[r2SCAN+U] K2AgFeF6 (space group Fm-3m): magnetic moment = 0.00 μB/formula unit
[DFT (LDA)] Cl6LiMn2Na (space group R3) (remark: another spin order may be lower): magnetic moment = 10.0 μB per formula unit
[DFT-r2SCAN] CaCeF6 (space group Fm-3m): magnetic moment = 0.00 μB/formula unit
[DFT-HSE06] Ca2O7P2 (space group C2/m): magnetic moment = 0.00 μB/formula unit
[DFT (LDA)] GaRuU (space group P-62m): magnetic moment = 1.25 μB per formula unit
[DFT-PBE] AsCoMn (space group P4/nmm) (remark: other calculations of this phase find no net moment): magnetic moment = 2.95 μB/formula unit
[DFT-PBEsol] IrMnPt2 (space group P4/mmm) (remark: not the ground state): magnetic moment per formula unit = 3.58 μB
[HSE06+D3] F8PbSi (space group C2/m): magnetic moment per formula unit = 0.00 μB
[r2SCAN+rVV10] BaK4S8V2 (space group Ibam): total spin moment = 0.00 μB/formula unit
[DFT-HSE06] NP3Sr6 (space group R-3): magnetic moment per formula unit = 0.00 μB
[r2SCAN+U] O54Ti11V13 (space group P-1) (remark: the magnetic order is undecided): magnetic moment = 1.00 μB/formula unit
[DFT-r2SCAN] Ni5Ge (space group P2/m) (remark: doubtful: the cells may be in different spin or electronic states, so their differences needn't come from the stated change; another spin order may be lower): total spin moment = 2.20 μB/formula unit
[DFT-r2SCAN] CuZnCr4Se8 (space group F-43m): magnetic moment = 11.16 μB/formula unit
[AM05] Fe2MnPdPt2 (space group P4/mmm) (remark: another spin order may be lower): magnetic moment per formula unit = 10.51 μB
[DFT (LDA)] CoFe6Pt5 (space group P4/mmm) (remark: another spin order may be lower): magnetic moment = 19.46 μB/formula unit
[DFT-PBEsol] CuO4Sr2Zn (space group Amm2) (remark: another spin order may be lower): total magnetic moment per formula unit = 0.93 μB
[DFT-r2SCAN] Bi2C3In2Ti2Zr4 (space group P-3m1): magnetic moment = 0.00 μB/formula unit
[r2SCAN+rVV10] As2Sc2SeZr (space group Immm): net magnetic moment = 0.00 μB per formula unit
[DFT-r2SCAN] Li2FeSi2O6 (space group C2/c) (remark: another spin order may be lower): total magnetic moment = 4.00 μB per formula unit
[DFT-r2SCAN] CaZrN2 (space group R-3m): total magnetization per formula unit = 0.00 Bohr magnetons
[r2SCAN+rVV10] AsInO6Si (space group P312): magnetic moment = 0.00 μB/formula unit
[DFT-r2SCAN] CoGeS3 (space group P42/mnm): magnetic moment = 0.00 μB/formula unit
[DFT-r2SCAN] Ge2Rh2Sm (space group I4/mmm) (remark: 4f moments left out): net magnetisation = 0.00 μB per formula unit
[r2SCAN+rVV10] Y3GaC (space group Pm-3m): total spin moment = 0.00 μB per formula unit